When LiHTe (P21/m, monoclinic) is calculated with r²SCAN (remark: doubtful: it relaxed to a cell whose proportions differ from the given one's by over 8%), the cell volume V is 125.3 Å³, the number of formula units Z is 2 and the volume per atom is 20.89 Å³.
When HfZrSi2O8 (I-4m2, tetragonal) is calculated with PET-OMat-S (machine-learned potential), the cell volume V is 266.0 Å³ and the number of formula units Z is 2.
When P8SeS3 (Cm) is calculated with r2SCAN+D3(BJ), the cell volume V is 478.3 Å³ and the number of formula units Z is 2.
We ran r2SCAN+rVV10 on DyPoBr (Pmmn, orthorhombic) and found that its cell volume V (6 atoms) is 214.5 Å³.